DFT results

rSCAN gives Mg4Au3In (space group P4/mmm) a density of states within about 0.2 eV of the Fermi level of 0.289 states/eV per atom.
WC predicts that tetragonal Zn₄PbS₃Te₂ (space group I4/mmm) (on the lattice of PbCd4S3Te2) has a density of states within about 0.2 eV of the Fermi level of 0.208 states/eV per atom.
HSE06 hybrid DFT predicts that monoclinic La₃NTeSe(010) (space group P2₁/m) (6.3 Å film) has a density of states within about 0.2 eV of the Fermi level of 0.624 states/eV per atom.
r2SCAN meta-GGA gives rhombohedral MnCr₃Hf₂ (space group R3̄m) a density of states within about 0.2 eV of the Fermi level of 0.580 states/eV per atom.
HSEsol gives rhombohedral Cu₅PtCo (space group R3m) (+2.4% biaxial strain in the (0001) plane) a density of states within about 0.2 eV of the Fermi level of 0.291 states/eV per atom, a spin polarisation near the Fermi level of -18.93 %, a largest spin moment on one atom of 2.211 μB and a mean in-plane stress, positive in tension of 7.468 GPa.
r2SCAN meta-GGA gives W2NiAl3 (space group R-3m) (on the lattice of Ta2NiAl3) a density of states within about 0.2 eV of the Fermi level of 0.421 states/eV per atom.
r2SCAN+rVV10 gives Zr3O (space group P6322) a density of states within about 0.2 eV of the Fermi level of 0.642 states/eV per atom.
DFT-LDA gives trigonal Ni₂LaMgP₂ (space group P3̄m1) a density of states within about 0.2 eV of the Fermi level of 0.459 states/eV per atom.